Computed values

Compound & Symmetry & System & Theory & Valence band maximum below the vacuum level [eV] \\
\hline
PtGeS & Pca2$_{1}$ & (010) surface & r²SCAN+rVV10 & 5.9 \\
GaSbS3 & Pnma & (111) surface, ending in S (out of GaS) over GaS, SbS, Ga (out of GaS) and S, from the bulk band edges & r²SCAN+rVV10 & 6.3 \\